First-principles data

compound  space group  theory  remark  ΔE_mix vs. Pm HfGe₃Si₂N₈ and Pm HfZr₃Si₂N₈ [meV per atom]
HfZrGe2Si2N8  Pm  PET-OMat-S+D3(BJ) (machine-learned potential)  doubtful: the cell and its end members may not have kept one structure  17.77